Calculated properties

Crystal, Space group, Method, Remark, Result
ordered LaY2Ni2CuSi5Se0.25S0.75, Pmm2, r²SCAN, -, volume of the unit cell (48 atoms) 828.0 Å³; volume per atom 17.25 Å³
VGaO3, Cmcm, HSE, not the ground state, unit cell volume 201.4 Å³; number of formula units Z 4
EuCa3Zn2, P4mm, PET-OMat-S (machine-learned potential), -, conventional cell volume 185.6 Å³; number of atoms in the cell 6
Ba2CuPtGe6, Amm2, MACE-MPA-0 (machine-learned potential), -, unit cell volume (20 atoms) 443.4 Å³; volume per atom 22.17 Å³
FeRhO2(SO4), P21/c, r²SCAN+U+rVV10, -, volume of the unit cell 378.4 Å³; number of atoms in the cell 36; volume per atom 10.51 Å³
Er6Mn23, Fm-3m, r²SCAN, -, cell volume V (116 atoms) 2020 Å³
TiVC2, P-6m2, GGA-PBEsol, -, unit cell volume 43.90 Å³; number of atoms in the cell 4
K2CdGeSe4, I-4, HSE, -, cell volume (16 atoms) 501.8 Å³; volume per atom 31.36 Å³
Hf2Al, P63/mmc, DFT-LDA, -, unit cell volume 112.7 Å³; number of formula units Z 2
KInGa2I4, P2/m, r²SCAN+rVV10, -, unit cell volume (8 atoms) 305.5 Å³
NiAl, P213, MACE-MPA-0 (machine-learned potential), -, unit cell volume (Z = 4) 98.18 Å³
Li2Ge2S5, Pmm2, r²SCAN+D4, -, conventional cell volume (18 atoms) 376.9 Å³